Simulation summary

Ti3Ni2Au [P-3m1] by r²SCAN -> maximum local spin magnetic moment μ_spin within a sphere 0.97 μB
In2Ir2RhMgY3 [Amm2, #38] by r²SCAN -> EFG V_zz (Mg) -0.69 ×10²¹ V/m², electric field gradient asymmetry η at the magnesium nucleus 0.66, modulus of the magnesium nuclear quadrupole coupling e²Qq/h 3.30 MHz, frequency of the uppermost Mg NQR line 0.924 MHz, EFG V_zz (Rh) -7.72 ×10²¹ V/m², electric field gradient asymmetry η at the rhodium nucleus 0.04
Pd4La3Si2 [C2/m, #12] by r²SCAN -> EFG V_zz (Si) 0.82 ×10²¹ V/m², electric field gradient asymmetry η at the silicon nucleus 0.74
Pt4Ni2Fe3 [C2/m, #12] by r²SCAN -> electronic density of states N(E_F) with SO coupling 0.60 per eV per atom, spin-orbit-corrected cohesive energy E_coh 5.09 eV/atom
SrNi2Al5 [Immm] by r²SCAN -> Ni 3d orbital occupancy per atom 8.9, occupied Ni 3d band centre relative to E_F -2.28 eV, Al 3p orbital occupancy per atom 2.3, occupied Al 3p band centre relative to E_F -3.20 eV
ZnBiO2I [P21/m, #11] by r2SCAN+rVV10 -> in-plane effective electron mass m*_e,∥ 1.0 m_0, conduction-band density-of-states effective mass 1.5 m_0, N_C (300 K) 4.6e+19 per cm³, E_CB2 − E_CB1 0.30 eV, hole effective mass 1.2 m_0, effective hole mass in the layer plane 0.84 m_0
IrAg2CaF8 [P2/m, #10] by r²SCAN -> magnetic moment on the silver atom 0.10 μB, magnetic moment on the iridium atom 0.37 μB
FeKCl3 [Pnma, #62] by r2SCAN+U and HSE06 -> static k value 7
Al2Au7Cu3 [P-1, #2] by r²SCAN -> EFG V_zz (Al) -1.93 ×10²¹ V/m², electric field gradient asymmetry η at the aluminum nucleus 0.74, modulus of the aluminum nuclear quadrupole coupling e²Qq/h 6.85 MHz, frequency of the uppermost Al NQR line 1.89 MHz
BaZn2N2 [I41/amd] by HSE -> calculated minimum direct energy gap 1.89 eV
Al2Os2Th3Ho5 [F-43m, #216] by r²SCAN -> shear modulus of elasticity 25.3 GPa, E-modulus 68.2 GPa
Ba3Y2F12 [P4/mbm] by r²SCAN -> Ba 5p orbital occupancy per atom 5.9, centre of gravity of the occupied Ba 5p states with respect to the top of the valence band -8.47 eV, Y 4d orbital occupancy per atom 1.0, centre of gravity of the occupied Y 4d states with respect to the top of the valence band -2.06 eV, F 2p orbital occupancy per atom 5.7, centre of gravity of the occupied F 2p states with respect to the top of the valence band -1.26 eV